DFT results

DFT-r2SCAN run on HfZrAuN (Cmcm) finished: color coordinate L* = 79, a* value = -1, CIE 1976 b* coordinate = 6, CIELAB chroma C* = 7